Formula & Symmetry & Theory & Remark & Result \\
\hline
Ca1 La2 O6 V1 & R$\bar{3}$ & M06-SX & - & total spin moment 1.0 μB/formula unit \\
Cl5 Cs2 Mo1 O1 & I4mm & MGGAC & another spin order may be lower & total spin moment 1.00 μB per formula unit \\
Ag2 Cu1 Sb1 Se4 & I$\bar{4}$2m & r2SCAN+rVV10 & - & magnetic moment 0.00 μB/formula unit \\
Mg2Co3Ga & R-3m & PBEsol & - & total spin moment 3.62 μB per formula unit \\